Calculated properties

At the r²SCAN level, Nb2RhPt in I4/mmm shows an unscreened plasma energy of the conduction electrons of 7.12 eV, a lowest principal unscreened plasma frequency of 7.06 eV, a position of the lowest plasmon resonance of 13.03 eV, a −Re(ε)/Im(ε) at a wavelength of 633 nm of 0.12, a solar absorptance of an opaque sample of 35 % and a T_lum (film thickness 10 nm) of 13 %.